DFT results

| Compound | Space group | System | Functional | Result | measured |
|---|---|---|---|---|---|
| Sc2Ni6B | No. 225 | - | PBEsol+DMFT | electronic heat capacity coefficient γ 34.542 mJ/(mol K²) | - |
| Fe3CuAl4 | No. 123 | - | DFT-r2SCAN | energy above hull 44 meV/atom; cohesive energy 4.24 eV/atom; states at Fermi level 0.47 per eV per atom; unenhanced Sommerfeld coefficient 8.96 mJ/(mol K²); density 5.67 g/cm³ | - |
| gamma-MoC | P-6m2 | +3% biaxial strain in the (10-10) plane, other dimensions held | PBEsol+DMFT | electronic heat capacity coefficient γ 1.108 mJ/(mol K²) | unstrained MoC (phase not stated): Sommerfeld coefficient = 4.4 mJ/(mol K²) (nearly stoichiometric, composition closest to 1:1) |
| NbMnSi | P-62m | - | DFT-r2SCAN | vibrational entropy (50 K) 2.7 J/(mol K); vibrational entropy (100 K) 15.9 J/(mol K); vibrational entropy (200 K) 46.8 J/(mol K); vibrational entropy (298 K) 71.4 J/(mol K); vibrational entropy (600 K) 120.0 J/(mol K); vibrational entropy (1000 K) 157.2 J/(mol K) | - |
| vimsite (CaB2O2(OH)4) | - | - | DFT-r2SCAN | vibrational entropy (50 K) 8 J/(mol K); vibrational entropy (100 K) 30 J/(mol K); vibrational entropy (200 K) 84 J/(mol K); vibrational entropy (298 K) 139 J/(mol K); vibrational entropy (600 K) 278 J/(mol K); vibrational entropy (1000 K) 408 J/(mol K) | - |
| ZrRh5Al4 | P4/mmm | - | DFT-r2SCAN | energy above hull 23 meV/atom; cohesive energy 5.82 eV/atom; states at Fermi level 0.28 per eV per atom; unenhanced Sommerfeld coefficient 6.5 mJ/(mol K²); density 8.43 g/cm³ | - |
| Ba4Ir3O10 | No. 14 | - | DFT-r2SCAN | vibrational entropy (50 K) 51 J/(mol K); vibrational entropy (100 K) 146 J/(mol K); vibrational entropy (200 K) 313 J/(mol K); vibrational entropy (298 K) 442 J/(mol K); vibrational entropy (600 K) 707 J/(mol K); vibrational entropy (1000 K) 916 J/(mol K) | - |
| Cu6Sn5 with Sb on 2 of 10 Sn sites | - | - | DFT-r2SCAN | volume change on forming from the elements -6.83 %; heat of formation -0.0205 eV/atom; energy above competing phases 0.018 eV/atom | - |